Crystal & Symmetry & Case & Method & Calculated band gap E$_{g}$ [eV] \\
\hline
ZrSn$_{2}$ & No. 63 & - & LAK & 0.00 \\
ZnGaAlO$_{4}$ & No. 74 & - & GW (G0W0@r2SCAN) & 5.97 \\
F$_{4}$InSc & C2/c & - & HSE06 & 3.67 \\
AgIn & - & (100)-oriented film, with a thickness of about 13 Å, orientation given in the ordered crystal's own axes & HSE06 & 0.00 \\
(SeBr$_{3}$)(IBr$_{2}$) & No. 2 & - & r2SCAN+rVV10 & 1.43 \\
Y$_{7}$PdS$_{5}$ & No. 63 & - & HSE06 & 0.00 \\
Ba$_{5}$Ga$_{4}$Se$_{10}$ & No. 42 & - & HSE06 & 2.84 \\
Sr3ScCrO6 & R-3c & - & r2SCAN+U & 3.31 \\